DFT results

Br4 Cs3 I3 Pb2 (space group Immm, orthorhombic) by r2SCAN+rVV10 -> hole mass (along b) 0.19 m_e, hole mass (along a) 0.23 m_e
C11H16O2S5 (space group P2_1, monoclinic) by r2SCAN+rVV10 -> hole mass (at 10° from the normal to the ab plane) 6.5 m_e, hole mass (along b) 7.3 m_e, hole mass (at 10° from a) 23 m_e
Ba3Mo2O8 (space group C2) by r2SCAN+U -> hole mass (at 10° from the normal to the bc plane) 14 m_e, hole mass (along b) 22 m_e
Mn2 N4 Sr3 (space group Pnna, orthorhombic) by r2SCAN -> hole mass (along b) 1.0 m_e, hole mass (along c) 1.8 m_e, hole mass (along a) 3.1 m_e
Li2Tl2NpSe4 (space group C2/m) by r2SCAN+rVV10 -> hole mass (normal to the ab plane) 0.65 m_e, hole mass (along a) 1.1 m_e, hole mass (along b) 1.3 m_e
H6 Li1 Na2 Rh1 (space group P-3m1, trigonal) by r2SCAN -> hole mass (in the ab plane) 6.5 m_e, hole mass (along c) 5.7 m_e
N2 Se3 Tb4 (space group C2/m, monoclinic) by r2SCAN -> hole mass (at 7° from the normal to the ab plane) 0.35 m_e, hole mass (along b) 1.2 m_e, hole mass (at 7° from a) 3.2 m_e
FrNaSO4 (space group P21/m) by r2SCAN -> hole mass (along b) 5.6 m_e, hole mass (at 15° from c) 21 m_e